Simulation summary

MnSe(100) on GeSe(001)
functional: r²SCAN+rVV10 with HSE06 band edges
Ev(MnSe) - Ev(GeSe): 0.11 eV
Ec(MnSe) - Ec(GeSe): 0.98 eV

CaMg₂As₂(101̄1) on InS(010)
functional: r²SCAN+rVV10 with HSE06 band edges
Ev(CaMg₂As₂) - Ev(InS): 0.664 eV
Ec(CaMg₂As₂) - Ec(InS): 0.619 eV

Xe(100) on HgCdTe₂(001) [zincblende (100)]
functional: r²SCAN+rVV10 with HSE06 band edges
Ev(Xe) - Ev(HgCdTe₂): -2.97 eV
Ec(Xe) - Ec(HgCdTe₂): 3.56 eV

Bi₂Te₃(0001) on SmSI(0001)
functional: r²SCAN+rVV10 with HSE06 band edges
remark: 4f levels left out
Ev(Bi₂Te₃) - Ev(SmSI): 1.25 eV
Ec(Bi₂Te₃) - Ec(SmSI): -1.66 eV

P63/mmc CaIn2P2(10-10) on Pm-3m CsAu(110)
functional: r²SCAN+rVV10 with HSE06 band edges
Ev(CaIn₂P₂) - Ev(CsAu): 1.64 eV
Ec(CaIn₂P₂) - Ec(CsAu): 1.71 eV

RbLuS₂(0001) on TiS₂(0001)
functional: r²SCAN+rVV10 with HSE06 band edges
Ev(RbLuS₂) - Ev(TiS₂): 0.0777 eV
Ec(RbLuS₂) - Ec(TiS₂): 2.70 eV

Ga₂AsP(100) [zincblende (110)] on Ge(110)
functional: HSE06 hybrid DFT
remark: not checked against measurements
Ev(Ga₂AsP) - Ev(Ge): -0.76 eV
Ec(Ga₂AsP) - Ec(Ge): 0.29 eV

trigonal Si₃N₄(101̄0) on AgCl(110)
functional: r²SCAN+rVV10 with HSE06 band edges
Ev(Si₃N₄) - Ev(AgCl): -0.520 eV
Ec(Si₃N₄) - Ec(AgCl): 3.26 eV

I-42d ZnSiAs2(110) on Fd-3m Si(110)
functional: r²SCAN+rVV10 with HSE06 band edges
Ev(ZnSiAs₂) - Ev(Si): -0.0880 eV
Ec(ZnSiAs₂) - Ec(Si): 0.490 eV

K₂PdCl₄(001) on cubic C(100)
functional: r²SCAN+rVV10 with HSE06 band edges
Ev(K₂PdCl₄) - Ev(C): 0.914 eV
Ec(K₂PdCl₄) - Ec(C): -1.34 eV

hexagonal CuAlO₂(101̄0) on BaO(100)
functional: r²SCAN+rVV10 with HSE06 band edges
Ev(CuAlO₂) - Ev(BaO): -1.30 eV
Ec(CuAlO₂) - Ec(BaO): -1.02 eV

I-42d MgGeP2(110) on I-42d AgGaSe2(110), fit 2
functional: HSE06 hybrid DFT
remark: this method missed its lab check
Ev(MgGeP₂) - Ev(AgGaSe₂): -0.04 eV
Ec(MgGeP₂) - Ec(AgGaSe₂): 0.65 eV

Ga₂Se₃(010) on HgF₂(110)
functional: r²SCAN+rVV10 with HSE06 band edges
Ev(Ga₂Se₃) - Ev(HgF₂): 2.20 eV
Ec(Ga₂Se₃) - Ec(HgF₂): 1.77 eV

CuInTe₂(103) on AgAlTe₂(103), coincidence cell 2
functional: r²SCAN+rVV10 with HSE06 band edges
remark: not checked against measurements
Ev(CuInTe₂) - Ev(AgAlTe₂): 0.48 eV
Ec(CuInTe₂) - Ec(AgAlTe₂): -0.65 eV

Fm-3m CaSe(100) on R-3 CaPtF6(11-20)
functional: r²SCAN+rVV10 with HSE06 band edges
Ev(CaSe) - Ev(CaPtF₆): 2.41 eV
Ec(CaSe) - Ec(CaPtF₆): 0.61 eV

monoclinic HfZrO₄(102̄) [ferroelectric hafnia (210)] on Ta₂O₅(100)
functional: r²SCAN+rVV10 with HSE06 band edges
Ev(HfZrO₄) - Ev(Ta₂O₅): 0.68 eV
Ec(HfZrO₄) - Ec(Ta₂O₅): 1.71 eV

t-ZrO₂(001) on 4H SiC(112̄0)
functional: r²SCAN+rVV10 with HSE06 band edges
Ev(ZrO₂) - Ev(SiC): -2.97 eV
Ec(ZrO₂) - Ec(SiC): -0.419 eV

BaZrN₂(001) on Sr₂Si(001)
functional: r²SCAN+rVV10 with HSE06 band edges
Ev(BaZrN₂) - Ev(Sr₂Si): -1.51 eV
Ec(BaZrN₂) - Ec(Sr₂Si): -0.314 eV

CuScO₂(101̄0) on WSe₂(0001)
functional: r²SCAN+rVV10 with HSE06 band edges
Ev(CuScO₂) - Ev(WSe₂): -0.469 eV
Ec(CuScO₂) - Ec(WSe₂): 1.77 eV

tetragonal BaTiO₃(110) on AgAlO₂(101̄0)
functional: r²SCAN+rVV10 with HSE06 band edges
Ev(BaTiO₃) - Ev(AgAlO₂): -1.56 eV
Ec(BaTiO₃) - Ec(AgAlO₂): -1.15 eV

BP(110) on Ag₂MoO₄(110)
functional: r²SCAN+rVV10 with HSE06 band edges
Ev(BP) - Ev(Ag₂MoO₄): 1.21 eV
Ec(BP) - Ec(Ag₂MoO₄): -0.34 eV

Ga₂Se₃(010) on YNiSb(110)
functional: r²SCAN+rVV10 with HSE06 band edges
Ev(Ga₂Se₃) - Ev(YNiSb): -1.10 eV
Ec(Ga₂Se₃) - Ec(YNiSb): 0.552 eV

Ia-3d Y3Al5O12(110) on Pmc21 ScAlN2(010) [wurtzite (10-10)]
functional: r²SCAN+rVV10 with HSE06 band edges
Ev(Y₃Al₅O₁₂) - Ev(ScAlN₂): -1.86 eV
Ec(Y₃Al₅O₁₂) - Ec(ScAlN₂): 0.17 eV

Ba₂ZnSb₂(110) on AgGaSe₂(101)
functional: r²SCAN+rVV10 with HSE06 band edges
Ev(Ba₂ZnSb₂) - Ev(AgGaSe₂): 0.90 eV
Ec(Ba₂ZnSb₂) - Ec(AgGaSe₂): 0.13 eV